DFT results

rVV10 run on C6H22Cl4N2Sn (space group P-1) finished: unit-cell volume (35 atoms) = 363.7 Å³, volume per atom = 10.39 Å³
MACE-MPA-0 (machine-learned potential) run on La₂Au₄Ag₃ (space group Fmmm, #69) finished: unit-cell volume = 796.9 Å³, number of atoms in the cell = 36
PBEsol run on Pd₇Tl (space group Fm3̄m, #225) finished: unit-cell volume (Z = 4) = 489.8 Å³, volume per atom = 15.30 Å³
HSE06 run on PbMg₂SnO₆ (space group R3, #146) finished: unit-cell volume (hexagonal axes, Z = 3) = 349.5 Å³
PBE+SOC run on w-aluminium nitride finished: unit-cell volume = 42.58 Å³, number of formula units Z = 2, volume per atom = 10.65 Å³
r²SCAN+U run on Mn9O8Br2 (space group P-4m2) finished: unit-cell volume = 295.1 Å³, number of atoms in the cell = 19
SCAN run on cubic perovskite strontium metagermanate finished: unit-cell volume = 55.00 Å³, number of formula units Z = 1
vdW-DF2 run on OsAl2 (space group I4/mmm) finished: unit-cell volume = 88.26 Å³, number of formula units Z = 2
PW91 run on CaAg (space group P4/mmm, #123) finished: unit-cell volume = 51.05 Å³, number of atoms in the cell = 2
PBE run on Pb₂SeTe (space group R3̄m, #166) finished: unit-cell volume (hexagonal axes, 12 atoms) = 393.4 Å³
r2SCAN run on TlAsS3 (space group P21/c) finished: unit-cell volume (20 atoms) = 541.6 Å³
r2SCAN run on CdSnTe₂ (space group P4/mmm, #123) finished: unit-cell volume (4 atoms) = 120.0 Å³
rigid-ion Morse (force field) run on BaCaTi2O6 (space group I-42m) (remark: doubtful) finished: unit-cell volume = 243.1 Å³, number of formula units Z = 2, volume per atom = 12.16 Å³
r2SCAN run on Ni₃Pb (space group P6₃/mmc, #194) finished: unit-cell volume = 106.7 Å³, number of atoms in the cell = 8
r²SCAN+rVV10 run on Mg(HSO₄)F (space group Cc, #9) finished: unit-cell volume (Z = 4) = 343.7 Å³, volume per atom = 10.74 Å³
HISS run on Ti6InSn (space group P-6m2) finished: unit-cell volume = 140.3 Å³, number of formula units Z = 1
HSE12s run on Zr₂TaRu₆Al₃ (space group Cmmm, #65) finished: unit-cell volume (Z = 2) = 355.7 Å³
r²SCAN+rVV10 run on K₂TlUTe₄ (space group P2/m, #10) finished: unit-cell volume = 294.6 Å³, number of atoms in the cell = 8
r2SCAN run on Hf₂Ti₃CN₄ (space group I4mm, #107) finished: unit-cell volume (20 atoms) = 211.6 Å³
r2SCAN run on NaBaScSi₂O₇ (space group P2₁/m, #11) finished: unit-cell volume = 320.6 Å³, number of atoms in the cell = 24
r2SCAN run on MgTiAs₂O₈ (space group Cmm2, #35) finished: unit-cell volume (Z = 2) = 232.3 Å³
MACE-MPA-0 (machine-learned potential) run on Mn₂CoNi (space group P4/mmm, #123) finished: unit-cell volume = 49.07 Å³, number of atoms in the cell = 4
HSE06 run on RbKPdBr2Cl2 (space group P2/m) finished: unit-cell volume = 240.2 Å³, number of atoms in the cell = 7
HSE12s run on Pt₂CuAl₂ (space group P3m1, #156) finished: unit-cell volume = 78.39 Å³, number of formula units Z = 1, volume per atom = 15.68 Å³
HSE06+D3 run on La₂Bi₃Te₃I₉ (space group Cm, #8) finished: unit-cell volume (Z = 2) = 1314 Å³
BEEF-vdW run on ScNi₆Bi (space group P4/mmm, #123) finished: unit-cell volume = 108.9 Å³, number of atoms in the cell = 8
HSE06 run on InGaSb₂O₈ (space group P1̄, #2) finished: unit-cell volume = 137.7 Å³, number of atoms in the cell = 12
OFR2 run on TaW₂Ru (space group Fm3̄m, #225) finished: unit-cell volume (16 atoms) = 250.2 Å³, volume per atom = 15.64 Å³
rev-vdW-DF2 run on Zr3PtS6Se2 (space group P3m1) finished: unit-cell volume = 271.7 Å³, number of formula units Z = 1
SCAN+rVV10 run on PdSb2 (space group Pnnm) finished: unit-cell volume (6 atoms) = 139.8 Å³
MACE-MPA-0 (machine-learned potential) run on La₂ScTiO₆ (space group P4/mmm, #123) finished: unit-cell volume = 128.7 Å³, number of atoms in the cell = 10
PBEsol run on Fr₂NaLiSe₂ (space group P4̄m2, #115) finished: unit-cell volume = 189.4 Å³, number of formula units Z = 1, volume per atom = 31.56 Å³